{"formula": "film of TlSbTe2 (0001) [R-3m] on GaAs (111)B [F-43m]", "xc": "r2SCAN+rVV10", "work of separation (WoS) [J m⁻²]": 0.50, "shortest interatomic distance across the interface [Å]": 2.72, "interface dipole [eV]": -1.23}
{"formula": "film of TmTl (111) [Pm-3m] on CoPt (101) [P4/mmm]", "xc": "r2SCAN+rVV10", "work of separation (WoS) [J m⁻²]": 3.33, "shortest interatomic distance across the interface [Å]": 2.66, "contact potential difference V_CPD [eV]": -2.02}
{"formula": "Pnma Sr2Sn(001) on I4mm BaSrTi2O6(110) [perovskite (100)]", "xc": "r2SCAN+rVV10", "work of separation (WoS) [J m⁻²]": 1.50, "shortest interatomic distance across the interface [Å]": 2.45, "interface dipole [eV]": -1.38}
{"formula": "film of FeRh (100) [Pm-3m] on AlO2H (100) [Pnma]", "xc": "r2SCAN+rVV10", "remark": "this method failed a lab check: work of separation", "work of separation (WoS) [J m⁻²]": 0.781}
{"formula": "film of Ni3Sn4 (100) [C2/m] on CaO2 (001) [I4/mmm]", "xc": "r2SCAN+rVV10", "remark": "this method failed a lab check: work of separation", "work of separation (WoS) [J m⁻²]": 3.02}
{"formula": "film of MoN (10-10) [P63mc] on Pt2Si (100) [I4/mmm]", "xc": "r2SCAN+rVV10", "work of separation (WoS) [J m⁻²]": 2.63, "shortest interatomic distance across the interface [Å]": 2.05, "contact potential difference V_CPD [eV]": -1.16}
{"formula": "Fm-3m NdS(100) on R-3m NaYS2(0001), fit 2", "xc": "r2SCAN+rVV10", "remark": "this method failed a lab check: work of separation", "work of separation (WoS) [J m⁻²]": 0.375}
{"formula": "film of Ag (100) [Fm-3m] on BPO4 (100) [I-4]", "xc": "r2SCAN+rVV10", "remark": "this method failed a lab check: work of separation", "work of separation (WoS) [J m⁻²]": 0.281}
{"formula": "film of ZnSb2O6 (100) [P42/mnm] on BaSnO3 (100) [Pm-3m]", "xc": "r2SCAN+rVV10", "work of separation (WoS) [J m⁻²]": 1.32, "shortest interatomic distance across the interface [Å]": 1.90, "interface dipole [eV]": 1.44}
{"formula": "W (110) deposited on lithium metasilicate-structured Li2SiO3 (100)", "xc": "r2SCAN+rVV10", "remark": "this method failed a lab check: a work of adhesion's change between two substrates", "interfacial cleavage energy [J m⁻²]": 0.76, "work of adhesion (lesser of the work of separation and twice the metal surface energy) [J m⁻²]": 0.76, "contact angle (CA) [degrees]": 144}
{"formula": "film of AlN (0001)A [P63mc] on BP (111)B [F-43m], coincidence cell 2", "xc": "r2SCAN+rVV10", "work of separation (WoS) [J m⁻²]": 4.04, "shortest interatomic distance across the interface [Å]": 1.52, "interface dipole [eV]": -1.60}
{"formula": "film of CoF2 (100) [P42/mnm] on Cs2HgO2 (001) [I4/mmm]", "xc": "r2SCAN+rVV10", "work of separation (WoS) [J m⁻²]": 0.244, "shortest interatomic distance across the interface [Å]": 3.15, "interface dipole [eV]": 2.10}
{"formula": "film of NbB (001) [Cmcm] on Bi3Se4 (0001) [R-3m]", "xc": "r2SCAN+rVV10", "work of separation (WoS) [J m⁻²]": 2.11, "shortest interatomic distance across the interface [Å]": 1.99, "contact potential difference V_CPD [eV]": -1.55}
{"formula": "film of K3AuO (110) [Pm-3m] on Si (110) [Fd-3m]", "xc": "r2SCAN+rVV10", "work of separation (WoS) [J m⁻²]": 1.75, "shortest interatomic distance across the interface [Å]": 1.64, "interface dipole [eV]": -3.79}
{"formula": "P63/mmc Ru(10-10) on Fm-3m MgO(100)", "xc": "r2SCAN+rVV10", "remark": "this method failed a lab check: work of separation", "work of separation (WoS) [J m⁻²]": 1.10}
{"formula": "film of KMgF3 (110) [Pm-3m] on ScAlN2 (010) [Pmc21] [wurtzite (10-10)], coincidence cell 2", "xc": "r2SCAN+rVV10", "work of separation (WoS) [J m⁻²]": 1.27, "shortest interatomic distance across the interface [Å]": 2.05, "interface dipole [eV]": 0.734}
{"formula": "Fd-3m SrPd2(110) on F-43m ScPtSb(110)", "xc": "r2SCAN+rVV10", "remark": "this method failed a lab check: work of separation", "work of separation (WoS) [J m⁻²]": 2.13}
{"formula": "film of Al2O3 (0001) [R-3c] on PbTe (111) [Fm-3m]", "xc": "r2SCAN+rVV10", "work of separation (WoS) [J m⁻²]": 1.03, "shortest interatomic distance across the interface [Å]": 2.44, "interface dipole [eV]": 0.25}
{"formula": "P63mc GaN(0001)A on Pnma Li3PO4(101)", "xc": "r2SCAN+rVV10", "work of separation (WoS) [J m⁻²]": 1.72, "shortest interatomic distance across the interface [Å]": 1.88, "interface dipole [eV]": 0.00}
{"formula": "film of ZnSiAs2 (110) [I-42d] on La2O3 (110) [Ia-3]", "xc": "r2SCAN+rVV10", "work of separation (WoS) [J m⁻²]": 1.60, "shortest interatomic distance across the interface [Å]": 1.65, "interface dipole [eV]": 3.24}
{"formula": "Al (111) deposited on matlockite-structured LaOBr (001)", "xc": "r2SCAN+rVV10", "remark": "this method failed a lab check: a work of adhesion's change between two substrates", "interfacial cleavage energy [J m⁻²]": 0.25, "work of adhesion (lesser of the work of separation and twice the metal surface energy) [J m⁻²]": 0.25, "contact angle (CA) [degrees]": 139}
{"formula": "P63/mmc Cr2AlC(0001) on P-6m2 WN(0001), fit 2", "xc": "r2SCAN+rVV10", "work of separation (WoS) [J m⁻²]": 6.62, "shortest interatomic distance across the interface [Å]": 2.39, "contact potential difference V_CPD [eV]": -0.574}
{"formula": "film of PtCoO2 (0001) [R-3m] on CdO (100) [Fm-3m]", "xc": "r2SCAN+rVV10", "remark": "this method failed a lab check: work of separation", "work of separation (WoS) [J m⁻²]": 2.72}
{"formula": "film of TiAlN2 (001) [P4/mmm] [rock salt (100)] on BaAg5 (10-10) [P6/mmm]", "xc": "r2SCAN+rVV10", "work of separation (WoS) [J m⁻²]": 1.48, "shortest interatomic distance across the interface [Å]": 2.48, "contact potential difference V_CPD [eV]": -2.43}